[r2SCAN meta-GGA] InBa2O3Br in No. 129: mean Ba on-site force constant = 98 N/m, mean In on-site force constant = 265 N/m, mean O on-site force constant = 120 N/m, mean Br on-site force constant = 51 N/m
[r²SCAN+rVV10] R-3 BaSnF6(11-20) on R-3 ZnGeO3(0001): work of separation = 0.42 J/m^2, shortest distance across the interface = 2.17 Å, interface dipole (ID) = -0.15 eV
[r2SCAN meta-GGA] Au5Ca4Ge2 in No. 10: distance between nearest germanium atoms = 2.44 Å, closest Au–Ge contact distance = 2.60 Å, distance between nearest gold atoms = 2.79 Å, closest Ca–Au contact distance = 3.01 Å
[r2SCAN meta-GGA] In2Rh2La5 in No. 64: cell volume per atom = 30 A^3/atom
[r²SCAN+U shifted to the HSE06 gap] V2MnBaK2O8 in No. 164: direct-transition absorption onset at α = 1 × 10⁴ cm⁻¹ = 4.26 eV, calculated excess of the optical onset over the energy gap = 0.20 eV, direct-transition absorption onset at α = 10 × 10⁴ cm⁻¹ = 4.35 eV, direct absorption coefficient at 589 nm = 0.00 per μm, ideal solar cell efficiency for a 0.5 μm thick absorber with direct absorption only = 0.0 %
[r²SCAN+rVV10] KNaMnSe3 in P-1: Mn-3d N(E_F) per eV per Mn atom = 0.23, Se-4p N(E_F) per eV per Se atom = 0.34
[r²SCAN+rVV10] Fr3PaSe4 in Cmmm: average QTAIM atomic volume of Fr = 45.6 Å3, average QTAIM atomic volume of Pa = 21.1 Å3, average QTAIM atomic volume of Se = 40.5 Å3
[r²SCAN+SOC] AuRh3Y2 in No. 166, Y(Rh)^× center, cell size N_atoms = 24: D(E) averaged from about 0.4 eV below to about 0.4 eV above E_F = 0.729 states/eV per atom
[DFT (PBEsol)] Ga5InP5Sb in No. 156: lowest Γ-point phonon frequency excluding acoustic modes (imaginary reported as negative) = 34.90 1/cm
[DFT-LDA] WVN2 in No. 189: cell volume per atom = 9 A^3/atom
[r2SCAN meta-GGA] rubidium hexafluoridobromate(V) in No. 148: energy offset between the first and second valence bands = 1.50 eV
[r²SCAN+rVV10] CsBeUS4 in P21/m: abs(m_spin) on U (SOC) = 1.06 Bohr magnetons
[r²SCAN with HSE06 band edges] Hf2Ba3O7 in No. 139, Vac(O) center, 2b position, fractional coordinates 0, 0, 0.5 (remark: further charges may be stable): 0–0 transition energy for hole capture starting from charge state +1 = 3.31 eV, mean phonon energy of the q → q + 1 hole-capture transition with q = +1 = 53 meV, luminescence band maximum for radiative capture of a hole by the defect with charge +1 = 2.45 eV
[r²SCAN+rVV10] MgAs4 (100) (P41212) covered by cobalt monosilicide (111) (P213) (remark: this method failed a lab check: work of separation): work of separation = 1.93 J/m^2
[HSE06+SOC] GaAs0.8125P0.1875/AlAs0.75P0.25 heterojunction, coherently strained to (001)-oriented GaAs: barrier height for electrons going from GaAs0.8125P0.1875 to AlAs0.75P0.25 = -0.125 eV, barrier height for holes going from GaAs0.8125P0.1875 to AlAs0.75P0.25 = 0.606 eV, calculated band gap E_g of GaAs0.8125P0.1875 = 1.459 eV, calculated band gap E_g of AlAs0.75P0.25 = 1.941 eV
[HSE06 hybrid DFT] Mg2Pd3Zn in P4/mmm: lowest Γ-point phonon frequency excluding acoustic modes (imaginary reported as negative) = 80.63 1/cm